Computed values

- Cu2Ba2SbO6 [C2/m, no. 12]: r2SCAN+U volume of the conventional unit cell (22 atoms) 323.6 Å³
- NbIr4Al [F-43m]: LDA cell volume 374.3 Å³, number of atoms in the cell 24
- NiYP2 [I-4m2, no. 119]: SevenNet-0 (machine-learned potential) unit cell volume 135.5 Å³, number of atoms in the cell 8, volume per atom 16.94 Å³
- PtTi [R-3m, no. 166]: PBEsol cell volume V (hexagonal axes, Z = 3) 91.75 Å³
- MnFeNi2 [P4/mmm]: PBE unit-cell volume 45.66 Å³, number of formula units Z 1, volume per atom 11.41 Å³
- Mg2Pt4Y3Ca [C2, no. 5]: PBEsol cell volume V (Z = 2) 421.8 Å³, volume per atom 21.09 Å³
- Ge2Sb2Te5 [Cm, no. 8]: rev-vdW-DF2 cell volume V (18 atoms) 578.9 Å³
- MoW2 [Cmmm, no. 65]: AM05 volume of the unit cell (12 atoms) 184.5 Å³
- SnLi2O3 [Cmmm, no. 65]: optB86b-vdW unit cell volume 126.7 Å³, number of atoms in the cell 12
- Ni4La2Ba2O11 [Cmmm, no. 65]: PBE+U cell volume 487.5 Å³, number of formula units Z 2
- AgZnAsO4 [I-4]: PBEsol unit-cell volume (Z = 2) 203.2 Å³
- CSi3 [Pmmn, no. 59]: GFN1-xTB (tight binding) cell volume (8 atoms) 128.5 Å³
- BeTe [P42/mnm, no. 136]: PBEsol+D3(BJ) cell volume V (8 atoms) 179.0 Å³
- Al2Cd3Se6 [R3, no. 146]: SevenNet-0 (machine-learned potential) unit cell volume (hexagonal axes) 944.4 Å³, number of formula units Z 3, volume per atom 28.62 Å³
- AuAg2Sn4 [C2/m]: SevenNet-0 (machine-learned potential) (remark: doubtful: it relaxed to a cell whose proportions differ from the given one's by over 8%) unit cell volume (Z = 2) 336.3 Å³
- Sr4TeSe3 [Pmmm]: r2SCAN+D3(BJ) unit cell volume 256.1 Å³, number of formula units Z 1
- Ba12SrO6(O2)7 [I4mm]: r2SCAN volume of the unit cell 1198 Å³, number of formula units Z 2
- Bi4AuGd2 [P-4m2, no. 115]: r2SCAN unit cell volume (Z = 1) 203.8 Å³
- CoIr2Nb [Amm2, no. 38]: PET-OMat-S (machine-learned potential) conventional cell volume 229.0 Å³, number of atoms in the cell 16
- CoCu2Ba2O2Se2 [I4/mmm, no. 139]: r2SCAN (remark: doubtful) cell volume (18 atoms) 331.9 Å³, volume per atom 18.44 Å³
- Nb3ScC4 [Cmmm, no. 65]: r2SCAN conventional cell volume 183.0 Å³, number of atoms in the cell 16
- ordered ZnS0.5Te0.5 [P3m1, no. 156]: MACE-MPA-0+D3(BJ) (machine-learned potential) cell volume 94.78 Å³, number of atoms in the cell 4
- AlPSeS2 [C2/m, no. 12]: rVV10 unit-cell volume 484.3 Å³, number of formula units Z 4
- Sc2InGaN4 [P2/m]: r2SCAN volume of the conventional unit cell 89.79 Å³, number of formula units Z 1, volume per atom 11.22 Å³
- Ba4SeS2Te [Pmmm, no. 47]: HSE06 volume of the conventional unit cell 293.3 Å³, number of atoms in the cell 8, volume per atom 36.66 Å³
- RuSc3C4 [Immm, no. 71]: MACE-MPA-0 (machine-learned potential) conventional cell volume 183.9 Å³, number of atoms in the cell 16, volume per atom 11.49 Å³
- Ti4C3Bi [R-3m, no. 166]: r2SCAN cell volume V (hexagonal axes) 314.1 Å³, number of atoms in the cell 24
- Sn3FeSr [Fmm2, no. 42]: SevenNet-0 (machine-learned potential) cell volume V 511.7 Å³, number of formula units Z 4
- Ca2NI [R-3m, no. 166]: SevenNet-0 (machine-learned potential) unit cell volume (hexagonal axes) 279.9 Å³, number of atoms in the cell 12
- Co2Ag5S4Br [Imm2, no. 44]: PBEsol cell volume 428.7 Å³, number of atoms in the cell 24
- CdZnSe2 [P3m1]: r2SCAN+rVV10 unit cell volume 304.1 Å³, number of atoms in the cell 12
- InHBr [Immm, no. 71]: WC cell volume (12 atoms) 316.5 Å³